Q: What does r2SCAN give for CeGa6 (P4/nbm)?
A: The position of the reflectivity dip is 660 nm and the R at the reflectance dip is 58 %.

Q: What does r2SCAN give for S4SnTi2 (C2/m)?
A: The position of the reflectivity dip is 440 nm and the R at the reflectance dip is 25 %.

Q: What does r²SCAN+rVV10 give for Bi2In3Mg2 (C2/m)?
A: The position of the reflectivity dip is 630 nm and the R at the reflectance dip is 68 %.

Task: estimate the r2SCAN result for AgCSc3 (Imma).
Answer: position of the reflectivity dip 720 nm and R at the reflectance dip 36 %

Q: What does r2SCAN give for Ge2MgNi2 (I4/mmm)?
A: The position of the reflectivity dip is 460 nm and the R at the reflectance dip is 37 %.

Q: What does r2SCAN give for Ba5Ga5In (P-6m2)?
A: The position of the reflectivity dip is 530 nm and the R at the reflectance dip is 47 %.

Task: estimate the r2SCAN result for Ca4Ga2N (I41/amd).
Answer: position of the reflectivity dip 450 nm and R at the reflectance dip 44 %

Q: What does r2SCAN give for CGe3Nd5 (P63/mcm)?
A: The position of the reflectivity dip is 400 nm and the R at the reflectance dip is 37 %.

Task: estimate the r2SCAN result for GaIr4Sc2Si3 (P-4m2).
Answer: position of the reflectivity dip 570 nm and R at the reflectance dip 45 %

Q: What does r2SCAN give for Ag3Zn4Al4 (P-1)?
A: The position of the reflectivity dip is 430 nm and the R at the reflectance dip is 72 %.

Task: estimate the r²SCAN+rVV10 result for CsTa4S8 (R-3m).
Answer: position of the reflectivity dip 450 nm and R at the reflectance dip 12 %

Task: estimate the r2SCAN result for ZrTa3Ru4 (Pmmm).
Answer: position of the reflectivity dip 660 nm and R at the reflectance dip 46 %

Task: estimate the r2SCAN result for In3PdSi2Y3 (P-62m).
Answer: position of the reflectivity dip 540 nm and R at the reflectance dip 46 %

Q: What does r2SCAN give for PrSi (Pnma)?
A: The position of the reflectivity dip is 420 nm and the R at the reflectance dip is 43 %.

Q: What does r2SCAN give for RhZn2Ge (P63/mmc)?
A: The position of the reflectivity dip is 670 nm and the R at the reflectance dip is 47 %.

Task: estimate the r²SCAN+rVV10 result for CaAgBi2 (P4/nmm).
Answer: position of the reflectivity dip 520 nm and R at the reflectance dip 27 %

Task: estimate the r2SCAN result for BaP2Pd (Cmcm).
Answer: position of the reflectivity dip 400 nm and R at the reflectance dip 31 %

Q: What does r2SCAN give for hexagonal Laves phase Os2Tm?
A: The position of the reflectivity dip is 470 nm and the R at the reflectance dip is 55 %.

Q: What does r2SCAN give for AgCuSe4 (P2/c)?
A: The position of the reflectivity dip is 650 nm and the R at the reflectance dip is 33 %.

Task: estimate the r2SCAN result for BaSr2Pd9 (R-3m).
Answer: position of the reflectivity dip 690 nm and R at the reflectance dip 52 %

Task: estimate the r2SCAN result for Mg2NbPd9 (P4/mmm).
Answer: position of the reflectivity dip 460 nm and R at the reflectance dip 55 %

Q: What does r2SCAN give for HfTa5 (Cmmm)?
A: The position of the reflectivity dip is 500 nm and the R at the reflectance dip is 36 %.

Q: What does r2SCAN give for NSn2Ti6 (Fm-3m)?
A: The position of the reflectivity dip is 400 nm and the R at the reflectance dip is 38 %.

Q: What does r²SCAN+rVV10 give for Ba2LaSe4Y (P2/m)?
A: The position of the reflectivity dip is 550 nm and the R at the reflectance dip is 5 %.